DFT results

Ge13Si4 in Fd-3m (temperature: 300) was studied in self-consistent phonons (a learned potential corrected by r2SCAN, on DFT's structure as the potential relaxed it when warm), where its static frequency of the softest supercell mode at room temperature from SCPH with an r2SCAN-corrected MLIP equals 54 cm-1, its lowest cell-doubling ω_static (SCPH, 300 K, r2SCAN-corrected MLP) equals 54 cm-1, its static ω(Γ) of the lowest optical branch at room temperature (SCPH, ML potential corrected to r2SCAN) equals 79 cm-1, its σ^A (300 K, SCPH, r²SCAN-corrected ML potential) equals 0.16, its SCPH volume V at room temperature with an interatomic potential corrected to the r2SCAN level equals 25.53 A^3/atom and its F_vib(300 K, SCPH, r2SCAN-corrected MLIP) equals -1.9 meV/atom.